Os2BaO8 (No. 12); r2SCAN+rVV10; electron mass 20° off the [101] direction: 1.6 m_0; electron mass 22° off the c-axis: 2.6 m_0; me* along b: 7.2 m_0
Al2GeS4 (No. 12); r²SCAN; effective mass mn* for electrons 2° away from the a axis: 0.13 m_0; me* along b: 0.32 m_0; me* (2° from c*): 0.77 m_0
ScLi2Cs3Br8 (No. 164); r2SCAN+rVV10; me* in the ab plane: 4.1 m_0
CrTl5Br8 (No. 65); r2SCAN+U+rVV10; electron effective mass along the a axis: 14 m_0
Bi2CdMgBa (No. 156); r2SCAN+rVV10; me* in the ab plane: 0.031 m_0; c-axis electron effective mass: 0.087 m_0
CuLaBaS3 (No. 62); r2SCAN+rVV10; me* along b: 0.42 m_0; electron effective mass along the a axis: 0.73 m_0; c-axis electron effective mass: 1.7 m_0
C13H14O6 (No. 2); r2SCAN+rVV10; effective mass mn* for electrons 4° away from the a axis: 1.7 m_0; effective electron mass at 4° to the b* axis: 7.0 m_0
MgCsBr3 (No. 194); r2SCAN+rVV10; me* in the ab plane: 0.32 m_0; c-axis electron effective mass: 0.31 m_0
kusachiite (CuBi2O4); r²SCAN; me* in the ab plane: 6.5 m_0; c-axis electron effective mass: 3.3 m_0
LiBiUS4 (Imma); r2SCAN+rVV10; c-axis electron effective mass: 4.7 m_0; electron effective mass along the a axis: 5.0 m_0; me* along b: 9.0 m_0
Pb2SrBaBr8 (No. 47); r2SCAN+rVV10; c-axis electron effective mass: 0.30 m_0; electron effective mass along the a axis: 0.30 m_0; me* along b: 0.98 m_0
Ba2CuTeO6 (I4/mmm); r²SCAN; me* in the ab plane: 1.6 m_0; c-axis electron effective mass: 9.5 m_0
Mn6(PO4)4·H2O (Cc); r2SCAN+U; electron mass 10° off the [101] direction: 0.49 m_0; me* along b: 0.50 m_0; electron mass 17° off the [10−1] direction: 0.51 m_0
NiRh2F11 (Iba2); r2SCAN+U+rVV10; electron effective mass along the a axis: 4.1 m_0; me* along b: 25 m_0; c-axis electron effective mass: 41 m_0
Ca2BaGe3O9 (No. 2); r²SCAN; electron mass 9° off the [1−10] direction: 0.44 m_0; me* (18° from c*): 0.46 m_0; electron mass 18° off the [111] direction: 0.47 m_0
BaTaAsO6 (P312); r²SCAN; me* in the ab plane: 0.52 m_0; c-axis electron effective mass: 2.0 m_0
V2CaO6 (No. 12); r²SCAN; me* along b: 4.2 m_0; me* (29° from c*): 14 m_0; effective mass mn* for electrons 29° away from the a axis: 38 m_0
π-TmBO3; r²SCAN; electron mass 18° off the [101] direction: 1.2 m_0; electron mass 8° off the [10−1] direction: 1.4 m_0; me* along b: 2.4 m_0
BiZnSr2N (No. 11); r2SCAN+rVV10; me* along b: 0.57 m_0; electron eff. mass (22° off the (100) normal): 0.66 m_0; electron mass 9° off the [10−1] direction: 1.5 m_0
CuAl2Se4O12 (No. 14); r2SCAN+rVV10; me* along b: 44 m_0
Zn3P2S8 (No. 118); r²SCAN; me* in the ab plane: 1.9 m_0; c-axis electron effective mass: 0.69 m_0
C5H8BF3N2 (No. 11); r2SCAN+rVV10; me* along b: 2.1 m_0; effective mass mn* for electrons 3° away from the a axis: 2.6 m_0; me* (3° from c*): 7.4 m_0
CeLaK2O4 (No. 10); r2SCAN+U; me* (2° from c*): 0.72 m_0; effective mass mn* for electrons 2° away from the a axis: 0.97 m_0; me* along b: 1.0 m_0
SeF4 (No. 19); r2SCAN+rVV10; c-axis electron effective mass: 1.8 m_0; me* along b: 3.9 m_0; electron effective mass along the a axis: 5.9 m_0
Rb4U3NpO12 (I4/mmm); r2SCAN+U; me* in the ab plane: 43 m_0
SbSeF (No. 156); r2SCAN+rVV10; me* in the ab plane: 0.21 m_0; c-axis electron effective mass: 0.27 m_0
CaSr5Se6 (No. 12); r2SCAN+rVV10; electron mass 2° off the [101] direction: 0.39 m_0; conduction-band effective mass normal to that direction: 0.40 m_0
K4Mo2O6S2·3H2O (No. 15); r²SCAN; me* along b: 3.2 m_0; electron effective mass along the a axis: 5.5 m_0
GdErO2Se (P3m1); r²SCAN; me* in the ab plane: 0.92 m_0; c-axis electron effective mass: 0.84 m_0
ZrTeSe4 (P2/m); r2SCAN+rVV10; me* along b: 0.27 m_0; electron mass 9° off the c-axis: 0.37 m_0; electron eff. mass (9° off the (100) normal): 1.4 m_0
LaTlSe2 (No. 194); r2SCAN+rVV10; me* in the ab plane: 1.0 m_0; c-axis electron effective mass: 1.6 m_0
CuLi2O2F (No. 12); r²SCAN; me* along b: 0.72 m_0; effective mass mn* for electrons 2° away from the a axis: 16 m_0